Calculated properties

Formula; Symmetry; System; Theory; Remark; Result
MgCd4S5; R3m; Tm on Cd's site, site 3a at 0 0 0.8, in the growth that favours it most; r²SCAN+rVV10 with HSE06 band edges; -; "formation energy with Fermi level at valence band top (charge +1) -0.79 eV; formation energy with Fermi level at valence band top (charge 0) 1.56 eV"
alpha-Ga2O3; R-3c; interstitial H, in the growth that favours it most; r²SCAN with HSE06 band edges; -; "formation energy with Fermi level at valence band top (charge +1) -1.76 eV; formation energy with Fermi level at valence band top (charge 0) 2.85 eV; formation energy with Fermi level at valence band top (charge -1) 7.84 eV"
orthorhombic Ca3AsN; -; carbon at the nitrogen position, in the growth limit that most favours this defect; r²SCAN with HSE06 band edges; -; "formation energy with Fermi level at valence band top (charge +1) 1.42 eV; formation energy with Fermi level at valence band top (charge 0) 1.70 eV; formation energy with Fermi level at valence band top (charge -1) 2.60 eV"
LaTa3O9; C2/m; Cl on O's site, site 4i at 0.32 0 0.0, in the growth that favours it most; r²SCAN with HSE06 band edges; -; "formation energy with Fermi level at valence band top (charge +1) -2.06 eV; formation energy with Fermi level at valence band top (charge 0) 1.73 eV"
Cu3PSe3S; Cm; selenium self-interstitial, in the growth limit that most favours this defect; r²SCAN with HSE06 band edges; -; "formation energy with Fermi level at valence band top (charge +1) 2.39 eV; formation energy with Fermi level at valence band top (charge 0) 2.39 eV"
CaAgBi; P63mc; Sn on Bi's site, in the growth that favours it most; r²SCAN+rVV10 with HSE06 band edges; Its formation energy is below zero at every Fermi level, so either the crystal takes up this defect in bulk, or a competing phase that would limit it isn't listed; "formation energy with Fermi level at valence band top (charge 0) -0.24 eV; formation energy with Fermi level at valence band top (charge -1) -0.24 eV"
Sr2ZnSbP; P21/m; Li on Sr's site, site 2e at 0.19 0.25 0.4, in the growth that favours it most; r²SCAN+rVV10 with HSE06 band edges; -; "formation energy with Fermi level at valence band top (charge +1) 2.23 eV; formation energy with Fermi level at valence band top (charge 0) 1.59 eV; formation energy with Fermi level at valence band top (charge -1) 1.60 eV"
InSiO3; P-31m; sulfur at the oxygen position, in the growth limit that most favours this defect; r²SCAN with HSE06 band edges; further charges may be stable; "formation energy with Fermi level at valence band top (charge 0) 2.24 eV; formation energy with Fermi level at valence band top (charge -1) 6.57 eV; formation energy with Fermi level at valence band top (charge -2) 10.89 eV"